crystal & symmetry & system & method & theoretical E_gap [eV] \\
\hline
Gd2CoSn4 & Amm2 & - & r2SCAN & 0.00 \\
Sc₂LaO₂N & P3̄m1, no. 164 & - & HSE06 & 0.00 \\
palladium chromium tantalum selenide PdCr₂Ta₄Se₁₂ & C2/m, no. 12 & - & HSE06 & 0.00 \\
NiY₂B₄O₁₀ & P2₁/c, no. 14 & - & HSE06 & 5.25 \\
TlTeF₅ & Pnma, no. 62 & - & HSE06 & 5.78 \\
Y₂PtZn intermetallic & P4/mmm, no. 123 & - & optB86b-vdW & 0.00 \\
BaₓPb₁₋ₓTiO₃ (x = 0.095) & P4mm, no. 99 & disordered solid solution & HSE06 & 3.13 \\
francium sodium neptunium chloride Fr₂NaNpCl₆ & Fm3̄m, no. 225 & - & HSE06 & 3.75 \\
ULiGeO₅ & C2/c, no. 15 & - & HSE06 & 3.93 \\
AgCu2Al4 & R-3m & at 2 GPa & r2SCAN & 0.00 \\
CsLaS2 & R-3m & - & GW (G₀W₀@r²SCAN) & 3.87 \\
BaBi2O4 & C2/m & - & HSE06 & 3.72 \\
Mg14Si5O24 & Pbam & -1% biaxial strain in the (001) plane & HISS & 8.09 \\
ZnCoGd₂As₂O₂ & P4̄m2, no. 115 & - & HSE06 & 1.10 \\
Sn₄HfS₄Se₆ & P3m1, no. 156 & - & DD-RSH-CAM & 1.34 \\
palladium indium silicide Pd₃InSi₄ & P6̄2m, no. 189 & - & r2SCAN & 0.00 \\
CaMgAg intermetallic & Cmcm, no. 63 & - & r2SCAN & 0.00 \\
Si₁₆BC₁₄N & P1, no. 1 & - & an optimally tuned hybrid & 1.50 \\
titanium niobium nitride Ti₃NbN & Pm3̄m, no. 221 & - & MS0 & 0.00 \\
gold indium iodide AuInI₄ & I4̄, no. 82 & - & HSE06 & 2.38 \\
Cs₂NaInBi₂ intermetallic & Ibam, no. 72 & - & HSE06 & 0.78 \\
In₂Al intermetallic & P4/mmm, no. 123 & - & WC & 0.00 \\
potassium mercury titanium sulfide K₂HgTiS₄ & I4̄, no. 82 & - & HSE06 & 2.01 \\
cesium arsenide Cs₃As & P6₃cm, no. 185 & r2SCAN+rVV10 optimized structure & G₀W₀@HSE06 & 1.03 \\